Computed values

When zinc-blende Si<sub>0.5</sub>Ge<sub>0.5</sub> (#216) is calculated with SCAN, the bulk modulus K is 85 GPa.
When cubic GdAgCs<sub>2</sub>Cl<sub>6</sub> (#225) is calculated with r²SCAN, the bulk modulus K is 28 GPa.
When LaRhIn (P-62m) is calculated with r²SCAN, the bulk modulus K is 91 GPa.
When hexagonal AlInO<sub>3</sub> (#194) is calculated with GGA-PBE, the bulk modulus K is 182 GPa.